Computed values

Within DFT-r2SCAN, tetragonal BaTa₂Nb₂O₆ in P4/mmm, #123 is found to have a unit cell volume of 143.2 Å³, a number of formula units Z of 1 and a volume per atom of 13.02 Å³.
orthorhombic MgLa₂O₄ in Imma, #74 was studied in BEEF-vdW, where its unit cell volume (Z = 4) equals 456.3 Å³.
TiPt6Sn in P4/mmm was studied in DFT-PBEsol, where its unit cell volume (Z = 1) equals 123.7 Å³ and its volume per atom equals 15.46 Å³.
monoclinic YIr₃P₂ in C2/m, #12 was studied in DFT-r2SCAN, where its unit cell volume (36 atoms) equals 564.5 Å³.
Within DFT-PBEsol, Ba3LaAs2 in Immm is found to have a unit cell volume (Z = 2) of 401.6 Å³ and a volume per atom of 33.47 Å³.
SiO2 in I41/amd was studied in PET-OMat-S (machine-learned potential), where its unit cell volume equals 105.8 Å³, its number of atoms in the cell equals 12 and its volume per atom equals 8.818 Å³.
La2Pt4ZnSi3 in P-4m2 was studied in DFT-r2SCAN, where its unit cell volume equals 184.9 Å³ and its number of atoms in the cell equals 10.
orthorhombic YCmS₃ in Cmcm, #63 was studied in DFT-r2SCAN, where its unit cell volume equals 469.4 Å³ and its number of atoms in the cell equals 20.
Within DFT-PBEsol, NiPt in R-3m is found to have a unit cell volume (hexagonal axes) of 78.05 Å³ and a number of atoms in the cell of 6.
Within r²SCAN+D3(BJ), tetragonal SrCaS₆ in P4̄, #81 is found to have a unit cell volume of 167.8 Å³ and a number of atoms in the cell of 8.
full-Heusler Fe₂ZrSi was studied in DFT-r2SCAN, where its unit cell volume (16 atoms) equals 204.5 Å³.
orthorhombic Hf₆MnRu₅ in Immm, #71 was studied in DFT-r2SCAN, where its unit cell volume (Z = 2) equals 399.8 Å³.
Within DFT-PBE, monoclinic IrCo in Pm, #6 is found to have a unit cell volume of 77.57 Å³ and a number of formula units Z of 3.
orthorhombic GdIr₂B₂ in Fddd, #70 was studied in DFT-r2SCAN, where its unit cell volume (40 atoms) equals 587.6 Å³ and its volume per atom equals 14.69 Å³.
Within DFT-r2SCAN, orthorhombic Hf₃B₄ in Immm, #71 is found to have a unit cell volume (Z = 2) of 162.5 Å³ and a volume per atom of 11.61 Å³.
Within DFT-PBE, trigonal BaCd₂CSe in P3m1, #156 is found to have a unit cell volume of 121.9 Å³, a number of atoms in the cell of 5 and a volume per atom of 24.39 Å³.
Zr2CSi in Pmc21 was studied in DFT-PBEsol, where its unit cell volume equals 114.6 Å³ and its number of atoms in the cell equals 8.
Within r²SCAN+D3(BJ), tetragonal ZnInGaTe₄ in I4̄, #82 is found to have a unit cell volume (Z = 2) of 443.0 Å³.
Within PET-MAD-S 1.6 (machine-learned potential), Y10CdAg in Pmmm is found to have a unit cell volume of 366.7 Å³ and a number of atoms in the cell of 12.
tetragonal Mn₂AlGe in I4mm, #107 was studied in SevenNet-l3i5 (machine-learned potential), where its unit cell volume equals 112.9 Å³ and its number of atoms in the cell equals 8.
monoclinic Sn₂CdHgTe₄ in P2/m, #10 was studied in DFT-PBEsol, where its unit cell volume equals 233.7 Å³ and its number of formula units Z equals 1.
CuHfTaS5 in P21/m was studied in r²SCAN+rVV10, where its unit cell volume equals 328.8 Å³ and its number of formula units Z equals 2.
Within DFT-HSE06, orthorhombic LiLu₂O₃H in Immm, #71 is found to have a unit cell volume of 137.2 Å³ and a number of atoms in the cell of 14.
Within PET-OMAD-S (machine-learned potential), SiNbN2 in I41/amd is found to have a unit cell volume of 152.4 Å³ and a number of formula units Z of 4.
Within MACE-MPA-0 (machine-learned potential), orthorhombic FePd₃B₄ in Pmm2, #25 is found to have a unit cell volume (Z = 1) of 79.32 Å³.
YAg in Pm-3m was studied in rVV10, where its unit cell volume (2 atoms) equals 48.78 Å³.
Sc2RuGe in P4/mmm was studied in DFT-r2SCAN, where its unit cell volume (4 atoms) equals 68.96 Å³ and its volume per atom equals 17.24 Å³.
monoclinic AlB₃N₂As₂ in Cm, #8 was studied in DFT-PBEsol, where its unit cell volume (16 atoms) equals 174.2 Å³.
Within DFT-PBEsol, orthorhombic TiV₂O₄ in Imma, #74 is found to have a unit cell volume (28 atoms) of 292.7 Å³ and a volume per atom of 10.45 Å³.
Within DFT-r2SCAN, Mg4AuAg2 in R-3m is found to have a unit cell volume (hexagonal axes, Z = 3) of 411.3 Å³ and a volume per atom of 19.59 Å³.
hexagonal CN in P6̄m2, #187 was studied in DFT-PBEsol, where its unit cell volume (Z = 1) equals 11.65 Å³.
hexagonal Ti₃Ga₂B₄ in P6̄m2, #187 was studied in DFT-PBEsol, where its unit cell volume (Z = 1) equals 102.4 Å³.